DFT results

With DFT-r2SCAN, we obtain for perovskite DyGaO₃ a static relative permittivity of 18.5.

With DFT-r2SCAN, we obtain for tetragonal Ca₂Rh₅ZnSi₂ [P4/mbm] a resistivity × MFP, worst axis of 33.1 ×10⁻¹⁶ Ω m².

With DFT-r2SCAN, we obtain for hexagonal Pd₆Ge₂P [P6̄2m] a mean net atomic charge of Pd from Bader analysis of -0.13 e, a mean net atomic charge of Ge from Bader analysis of 0.41 e and a mean net atomic charge of P from Bader analysis of -0.06 e.

Calculations on trigonal LiTlNpF₆ [P3̄1c] with r2SCAN+U yield a neptunium site moment of 2.58 μ_B.

Calculations on Na2TlAgCl6 [R3] with r2SCAN+rVV10 yield a 6s-projected electron count per Tl site in the occupied bands of 1.1, an occupied Tl 6s band center relative to the valence band maximum of -6.45 eV, a 6p-projected electron count per Tl site in the occupied bands of 1.3, a 4d-projected electron count per Ag site in the occupied bands of 9.9, an occupied Ag 4d band center relative to the valence band maximum of -1.71 eV and a 3p-projected electron count per Cl site in the occupied bands of 5.5.

Calculations on C5H6O6U [P21/c] with r2SCAN+rVV10 yield an energy of exfoliation of 14.5 meV/Å², an energy per atom required to isolate a layer from the bulk of 34 meV atom⁻¹ and an ionisation energy of the monolayer of 7.76 eV.

With DFT-r2SCAN, we obtain for tetragonal WCrCo₂ [P4/mmm] a color coordinate L* of 84, a redness (a*) of -2, a CIE 1976 b* coordinate of 2 and a chroma in the CIE L*a*b* colour space of 3.

Calculations on Ag4ZnIn [C2/m] with DFT-r2SCAN yield a Re(ε) at 633 nm of -15 and an absorptive part ε_2 of the complex permittivity for 633 nm light of 10.

Calculations on triclinic Dy₂Cu(SO₄)₂(TeO₃)₂ [P1̄] with DFT-r2SCAN (remark: 4f levels left out; 4f moments left out) yield a band gap pressure coefficient of 35.5 meV/GPa, a calculated volume deformation potential of the band gap a_V of -2.10 eV, a calculated rate of change of the minimum vertical gap with the natural logarithm of volume of -2.11 eV, a d(log moment)/d(log volume) of -0.08 and an incompressibility K of 59.1 GPa.

With DFT-HSE06, we obtain for a H interstitial in monoclinic KAu(IO₃)₄ [C2] (remark: further charges may be stable) a (0/1+) donor level above the valence band of 2.73 eV and a (0/1+) donor level below the conduction band of 1.01 eV.

With DFT-r2SCAN, we obtain for orthorhombic Sr₃In₈Al₃ [Immm] a color coordinate L* of 86, a redness (a*) of -1, a CIE 1976 b* coordinate of -1 and a chroma in the CIE L*a*b* colour space of 2.

With r2SCAN-L, we obtain for tetragonal Ag₂CuInS₄ [I4̄2m] (remark: doubtful: the average over energy may be far from the value at the Fermi level itself, and can even change the other way) an electronic DOS in a window of about ±0.2 eV centered on the Fermi energy of 0.732 states/eV per atom.

With DFT-r2SCAN, we obtain for orthorhombic La₂PtAu [Pmc2₁] an unscreened plasma energy of the conduction electrons of 3.14 eV, a minimum principal-axis bare plasma energy ħω_p,min of 2.91 eV, a lowest plasmon energy of 11.40 eV, a localized surface plasmon resonance quality factor −ε_1/ε_2 at 633 nm of 0.27, a solar absorptance of an opaque sample of 44 % and a visible light transmittance of a 10 nm film of 39 %.

Calculations on orthorhombic LaIrPd [Imma] with DFT-r2SCAN yield a mean net atomic charge of La from Bader analysis of 1.43 e, a mean net atomic charge of Ir from Bader analysis of -0.90 e and a mean net atomic charge of Pd from Bader analysis of -0.53 e.

With DFT-PBEsol, we obtain for tetragonal AgIn₂BiS₂ [I4̄m2] a formation energy per atom of -0.17 eV/atom.

With PBEsol+DMFT, we obtain for SrPd2Pt2Ag [Imm2] a largest long-lived d-shell local moment in the paramagnetic state of 0.035 μ_B, a maximum instantaneous local moment of a d shell of 0.665 μ_B and a ratio of the quasiparticle effective mass to the band mass of 1.029.